[r²SCAN+U] Ba3CrB3O9 (space group R-3, No. 148): elastic modulus c15 = 11.3 GPa
[r2SCAN] dysprosium vanadium oxide DyVO4 (space group I4_1/amd, No. 141): high-frequency edge of the phonon DOS = 974 1/cm, highest longitudinal-optic mode frequency at the Brillouin zone centre = 970 1/cm, phonon band center = 386 1/cm, Θ_D from the first moment of the phonon DOS = 740 K, largest frequency gap in the phonon band structure = 266 1/cm, ZPE = 71.7 meV per atom
[r²SCAN+rVV10 with HSE06 band edges] vertical ZrSSe/PtTe2 heterostructure of monolayers (remark: unreliable, as it has next to no gap): CBM of the top layer relative to the bottom layer = -0.673 eV
[PET-OMat-S (machine-learned potential)] MnCo3Al4 intermetallic (space group P4/mmm, No. 123): c44 = 137.8 GPa, maximum zone-centre vibrational frequency of the computational cell = 390.2 1/cm, polycrystalline Poisson's ratio ν (Hill average) = 0.259, longitudinal sound velocity v_l (polycrystalline) = 6.957 km s⁻¹, transverse wave speed c_T in a polycrystalline solid = 3.967 km s⁻¹, θ_D from elastic constants = 574.3 K
[r²SCAN+rVV10] PdCu3(110)/Cr3C2(001) junction: work of separation = 3.79 J/m2, minimum interfacial distance = 2.20 Å, Φ(film) − Φ(substrate) = -0.311 eV
[r²SCAN shifted to the HSE06 gap] barium titanium iridium oxide Ba4Ti2IrO10 (space group Cmce, No. 64): refractive index at 589 nm for light polarized along a = 2.16, index of refraction along b at a wavelength of 589 nm = 2.22, refractive index n in the crystallographic c direction at λ = 589 nm = 2.29
[r²SCAN+rVV10] Cr(110) on C-ended Ti3AlC(001) (antiperovskite structure): work of separation = 3.70 J/m2, work of adhesion (capped at twice the metal surface energy) = 3.70 J/m2, equilibrium interface separation d_eq = 1.68 Å
[r2SCAN] Fe2Ir6Zn intermetallic (space group P4_2/mnm, No. 136): nearest-neighbour bond length d(Fe–Ir) = 2.64 Å, minimum Ir–Ir interatomic distance = 2.65 Å, nearest-neighbour bond length d(Ir–Zn) = 2.70 Å